- Ru2As3P (Pm): r2SCAN effective LO phonon energy ħω_LO 37 meV
- AlGaS₃ (#9): r2SCAN effective LO phonon energy ħω_LO 38 meV